DFT results

[r2SCAN+U+rVV10] cobalt hydroxide [C2/m]: exfoliation energy (E_exf) = 40.6 meV/Å^2, E_exf = 71 meV/atom, depth of the monolayer valence band maximum below the vacuum level = 3.25 eV, single-layer electron affinity = 1.04 eV, single-layer total magnetization = 3 μB per formula unit
[DFT (r2SCAN)] ZrRhGa5 [P4/mmm]: real part ε1 of the complex permittivity for 633 nm light = 2.9, optical dielectric constant (imaginary part, 633 nm) = 19
[r2SCAN+rVV10] Cs2GeS4 [C2/m]: dNN(S–S) = 2.08 Å, nearest-neighbour Ge–S distance = 2.14 Å, nearest-neighbour Cs–S distance = 3.49 Å
[DFT (r2SCAN)] Y6PtAu5 [Immm]: absorptive part of the interband relative permittivity at 0.5 eV = 59, absorptive part of the interband relative permittivity at 0.75 eV = 41, absorptive part of the interband relative permittivity at 1 eV = 25, absorptive part of the interband relative permittivity at 1.25 eV = 11, absorptive part of the interband relative permittivity at 1.5 eV = 5.8, absorptive part of the interband relative permittivity at 2 eV = 4.9
[hybrid DFT (HSE06)] Bi6ZrO12 [R-3]: maximum absolute local magnetic moment on O (atomic-sphere integration) = 0.17 μ_B
[DFT (r2SCAN)] Hf3Mo2Au [P4/mmm]: L* = 73, colour parameter a* = 7, b* (CIELAB color) = 1, CIE 1976 a,b chroma = 7
[hybrid DFT (HSE06)] SrSc2S4 [Pnma], sulfur-site vacancy (VS), Wyck. 4c, x/a = 0.38, y/b = 0.25, z/c = 0.53 (remark: further charges may be stable): trap level Et − Ev (2+/+) = 2.21 eV, trap depth Ec − Et (2+/+) = 0.12 eV, trap level Et − Ev (+/0) = 2.30 eV, trap depth Ec − Et (+/0) = 0.03 eV
[DFT (r2SCAN)] BaGeN2 [Cmce], neutral germanium-site vacancy (VGe): M_tot(with vacancy) − M_tot(pristine) = 0.00 μ_B